{"compound": "cubic copper oxyselenite", "system": "temperature: 300", "method": "Boltzmann equation in r2SCAN+U", "remark": "without scattering by spins", "average lattice thermal conductivity at 300 K from the Boltzmann transport equation with r2SCAN+U [W/(m·K)]": 0.77, "minimum over directions of the lattice thermal conductivity κ_l at 300 K from Boltzmann transport using r2SCAN with a Hubbard U correction [W/(m·K)]": 0.77, "r2SCAN+U Boltzmann-transport phonon thermal conductivity anisotropy factor (highest/lowest direction) at T = 300 K": 1.00}
{"compound": "inverse spinel nickel aluminate", "space_group": "Imma", "system": "temperature: 300", "method": "Boltzmann equation in r2SCAN+U", "remark": "without scattering by spins", "average lattice thermal conductivity at 300 K from the Boltzmann transport equation with r2SCAN+U [W/(m·K)]": 38.43, "smallest principal value of the r2SCAN+U lattice thermal conductivity tensor at 300 K [W/(m·K)]": 37.5, "r2SCAN+U Boltzmann-transport phonon thermal conductivity anisotropy factor (highest/lowest direction) at T = 300 K": 1.05}